r2SCAN-L gives orthorhombic AsLaNNi2 [Cmcm] a unit cell volume (Z = 4) of 294.2 Å³ and a volume per atom of 14.71 Å³.
PBE gives half-Heusler AuMnSb a conventional cell volume of 267.2 Å³, a number of formula units Z of 4 and a volume per atom of 22.27 Å³.
PBEsol gives tetragonal Cu2O2Sr [I41/amd] a unit cell volume of 287.2 Å³ and a number of formula units Z of 4.
SevenNet-l3i5 (machine-learned potential) gives trigonal LaNbO6Ti [P-31c] a volume of the conventional unit cell (Z = 2) of 249.4 Å³ and a volume per atom of 13.85 Å³.